DFT results

At the HSE06 level, Sr$_{2}$BiTaO$_{6}$ (strontium bismuth tantalum oxide) [P2$_{1}$/c] shows a unit-cell volume (20 atoms) of 292.8 Å³.
According to r2SCAN+rVV10, GaBH4 [F-43m] has a unit-cell volume (24 atoms) of 256.1 Å³.
At the PET-OMat-S (machine-learned potential) level, K$_{2}$CoTiO$_{4}$ (potassium cobalt titanium oxide) [Pmm2] shows a unit-cell volume (8 atoms) of 105.3 Å³.
According to PBEsol, TiBiS$_{2}$ (titanium bismuth sulfide) [P$\bar{6}$m2] has a unit-cell volume of 83.81 Å³ and a number of atoms in the cell of 4.
At the rigid-ion Morse (force field) level, BaO [P63/mmc] shows a unit-cell volume of 103.5 Å³ and a number of formula units Z of 2.
According to r2SCAN, ZrV$_{2}$Ru$_{5}$B$_{2}$ (zirconium vanadium ruthenium boride) [P4/mbm] has a unit-cell volume (20 atoms) of 258.8 Å³.
According to PBEsol, Y$_{2}$ScInN$_{4}$ (yttrium scandium indium nitride) [Pmmm] has a unit-cell volume of 105.5 Å³ and a number of formula units Z of 1.
According to PBE+D3, BiGaO$_{3}$ (bismuth gallium oxide) [R$\bar{3}$c] has a unit-cell volume (hexagonal axes, Z = 6) of 362.3 Å³ and a volume per atom of 12.08 Å³.
According to PBE+D3(BJ), InGaBiBr (indium gallium bismuth bromide) [P6$_{3}$mc] has a unit-cell volume (Z = 2) of 265.8 Å³.
According to PBEsol, NaYPd$_{2}$Sb$_{2}$ (sodium yttrium palladium antimonide) [P6$_{3}$/mmc] has a unit-cell volume of 247.0 Å³ and a number of atoms in the cell of 12.
At the optB86b-vdW level, ScPdCuGe$_{2}$ (scandium palladium copper germanide) [I$\bar{4}$m2] shows a unit-cell volume (10 atoms) of 166.3 Å³.
At the r2SCAN level, RbCuS2 [Cmcm] shows a unit-cell volume (Z = 4) of 512.2 Å³.
At the r2SCAN level, intermetallic La$_{5}$Al$_{9}$ [R$\bar{3}$m] shows a unit-cell volume (hexagonal axes, Z = 3) of 991.6 Å³.
At the MACE-MPA-0 (machine-learned potential) level, BaSrZr$_{2}$O$_{6}$ (barium strontium zirconium oxide) [R3m] shows a unit-cell volume (hexagonal axes, 30 atoms) of 454.1 Å³ and a volume per atom of 15.14 Å³.
At the PBEsol level, intermetallic LuNi$_{5}$ [P6/mmm] shows a unit-cell volume of 76.51 Å³ and a number of atoms in the cell of 6.
At the vdW-DF level, Na$_{3}$LiBr$_{4}$ (sodium lithium bromide) [P$\bar{4}$3m] shows a unit-cell volume of 274.4 Å³ and a number of atoms in the cell of 8.
At the PBEsol level, intermetallic TiIrPdCu [F$\bar{4}$3m] shows a unit-cell volume of 219.7 Å³ and a number of atoms in the cell of 16.
According to mBEEF, SnSi$_{3}$CGe$_{3}$ [Amm2] has a unit-cell volume of 295.5 Å³ and a number of atoms in the cell of 16.
At the PET-OMAD-S (machine-learned potential) level, GaVCGe [R3m] shows a unit-cell volume (hexagonal axes, 12 atoms) of 181.7 Å³.
At the RPBE level, ZnP$_{2}$O$_{6}$ (zinc metaphosphate) [C2/c] shows a unit-cell volume (36 atoms) of 444.9 Å³.
According to SevenNet-l3i5 (machine-learned potential), AlSe (aluminium monoselenide) [Fm$\bar{3}$m] has a unit-cell volume of 162.2 Å³ and a number of formula units Z of 4.
According to rigid-ion Morse (force field), MgSc$_{2}$O$_{4}$ (magnesium scandium oxide) [I4/mmm] has a unit-cell volume (14 atoms) of 161.7 Å³.
According to vdW-DF-cx, SrPdP [P63/mmc] has a unit-cell volume (6 atoms) of 130.9 Å³.
At the optB86b-vdW level, La2Lu2TeSe5 [Cm] shows a unit-cell volume of 545.8 Å³, a number of formula units Z of 2 and a volume per atom of 27.29 Å³.
According to HSE06, Nowotny–Juza lithium zinc arsenide has a unit-cell volume (12 atoms) of 208.8 Å³.
According to PBE, TaWC2 [R-3m] has a unit-cell volume (hexagonal axes) of 128.7 Å³ and a number of formula units Z of 3.
According to PBEsol, Ta$_{2}$Se (tantalum selenide) [P4/nmm] has a unit-cell volume of 111.2 Å³ and a number of atoms in the cell of 6.
At the r2SCAN+rVV10 level, SnMoSe3Te [P3m1] shows a unit-cell volume of 150.3 Å³ and a number of atoms in the cell of 6.
According to CHGNet 0.3.0 (machine-learned potential), vacancy-ordered double perovskite rubidium chloroplatinate [Fm$\bar{3}$m] has a unit-cell volume (36 atoms) of 1050 Å³.
At the r2SCAN level, SrSc$_{2}$O$_{4}$ (strontium scandate) [Cmcm] shows a unit-cell volume (Z = 4) of 354.9 Å³.
According to LDA, Sb$_{2}$POI [P4/nmm] has a unit-cell volume (Z = 2) of 249.8 Å³.
At the SCAN level, B2 MnRh shows a unit-cell volume of 27.26 Å³, a number of formula units Z of 1 and a volume per atom of 13.63 Å³.